Computed values

According to HSEsol, TiRh2Al3 intermetallic [P4/mmm] has a unit cell volume of 82.88 Å³ and a number of atoms in the cell of 6.
At the r2SCAN+rVV10 level, Tl3ClBr2 [Immm] shows a unit cell volume (Z = 2) of 416.1 Å³ and a volume per atom of 34.68 Å³.
According to MACE-MPA-0+D3(BJ) (machine-learned potential), W2S3Se [P21/m] has a unit cell volume (12 atoms) of 220.9 Å³.
At the r2SCAN level, Zr2Ir3Ge (zirconium iridium germanide) [R-3m] shows a unit cell volume (hexagonal axes, 18 atoms) of 298.4 Å³ and a volume per atom of 16.58 Å³.